formula	symmetry	functional	result
VGe2	P6222	DFT-r2SCAN	elastic stiffness C11 283 GPa; elastic stiffness C12 59.6 GPa; elastic stiffness C13 69.3 GPa; elastic stiffness C33 349 GPa; elastic stiffness C44 111 GPa
Cm B4C(010) on P4/nmm LaCuOSe(101)	-	r²SCAN+rVV10	shortest interfacial contact distance 1.41 Å
TlBaSCl	R3m, No. 160	r²SCAN+rVV10	calculated E_gap 3.01 eV
CsLiCrO₄	P2₁/c, No. 14	DFT-r2SCAN	frequency of the strongest IR mode 907 1/cm; maximum IR mode intensity 708 km/mol; total infrared intensity 3292 km/mol; wavenumber of the highest-lying longitudinal polar phonon 1008 1/cm